DFT results

| crystal | space group | system | functional | result |
|---|---|---|---|---|
| Rb14Ba2O9 | P-3 | - | r²SCAN+rVV10 | me* in the ab plane 0.42 m_0; electron m* (∥ c) 0.43 m_0 |
| CdCl2-type CdBr₂ | - | hole transport | HSE06 + spin-orbit coupling | maximum power factor divided by relaxation time at 300 K 50 ×10¹⁰ W/(m K² s); maximum power factor divided by relaxation time at 600 K 78 ×10¹⁰ W/(m K² s); maximum power factor divided by relaxation time at 900 K 86 ×10¹⁰ W/(m K² s) |
| Hf₁₅Ti₇WMoO₄₈ | Cmm2, No. 35 | - | r²SCANh | computed band gap including spin-orbit coupling 1.70 eV; density 7.96 g/cc; E_compound − E_competing phases 58 meV per atom |
| Sr3In2Sn2 | C2/m | - | hybrid DFT (HSE06) | computed band gap Eg 0.00 eV |